Calculated properties

According to SevenNet-l3i5 (machine-learned potential), Li3Bi (Cmcm) has a unit-cell volume of 340.5 Å³, a number of formula units Z of 4 and a volume per atom of 21.28 Å³. According to rev-vdW-DF2, ZnCd4HgS6 (Pm) has a unit-cell volume (12 atoms) of 299.9 Å³ and a volume per atom of 24.99 Å³. At the MACE-MPA-0 (machine-learned potential) level, TaNbO5 (P2/m) shows a unit-cell volume of 200.5 Å³ and a number of atoms in the cell of 14. According to r²SCAN, AgGe2P3 (Imm2) has a unit-cell volume of 250.8 Å³ and a number of atoms in the cell of 12. According to rVV10, Mg3MnN2O (P4/mmm) has a unit-cell volume (7 atoms) of 77.47 Å³. According to r²SCAN, Zr5Cu6 (Cmmm) has a unit-cell volume of 370.9 Å³, a number of formula units Z of 2 and a volume per atom of 16.86 Å³. At the r²SCAN level, YZr2Au4Zn (R-3m) shows a unit-cell volume (hexagonal axes, Z = 3) of 482.2 Å³. According to r²SCANh, Sr2PbAl2O3 (R32) has a unit-cell volume (hexagonal axes, Z = 3) of 476.9 Å³. According to LDA, Ta2NbV3C3 (P3m1) has a unit-cell volume of 107.4 Å³ and a number of atoms in the cell of 9. At the GFN1-xTB (tight binding) level, B5N4P (R3m) shows a unit-cell volume (hexagonal axes) of 210.3 Å³ and a number of formula units Z of 3. At the r²SCAN level, SrAgGe3 (I4mm) shows a unit-cell volume of 219.6 Å³ and a number of formula units Z of 2. At the PET-OMat-S (machine-learned potential) level, SnSi2CGe2 (Imm2) shows a unit-cell volume of 235.9 Å³ and a number of formula units Z of 2. According to r²SCAN, Bi2P3N7 (P-421m) has a unit-cell volume of 292.6 Å³ and a number of atoms in the cell of 24. At the r²SCAN level, TiW3 (Fm-3m) shows a unit-cell volume of 252.0 Å³ and a number of atoms in the cell of 16. According to r²SCAN, ScNbBeSi (Amm2) has a unit-cell volume of 125.0 Å³ and a number of atoms in the cell of 8. According to r²SCAN, Zr2Ge (Pnma) has a unit-cell volume (12 atoms) of 245.2 Å³. At the PBE0 level, defect chalcopyrite ZnGa2S4 (I-4) shows a unit-cell volume (Z = 2) of 296.8 Å³. According to r²SCAN, SrAl2S4 (I422) has a unit-cell volume (14 atoms) of 330.9 Å³. According to rVV10, 2H-SnS2 (P-3m1) has a unit-cell volume of 70.76 Å³, a number of formula units Z of 1 and a volume per atom of 23.59 Å³. At the r²SCAN level, Pt4Au (I4/m) shows a unit-cell volume (10 atoms) of 157.1 Å³. According to optB86b-vdW, SnBi4Po7 (P-3m1) has a unit-cell volume (12 atoms) of 435.2 Å³. At the PBE level, BaSrHfZrO6 (F-43m) shows a unit-cell volume of 586.1 Å³, a number of formula units Z of 4 and a volume per atom of 14.65 Å³. According to r²SCAN+U, CoPd2Cl6 (P-31m) has a unit-cell volume (Z = 1) of 205.5 Å³. At the PBEsol level, Nb2W2CN2 (P1) shows a unit-cell volume of 159.3 Å³ and a number of formula units Z of 2.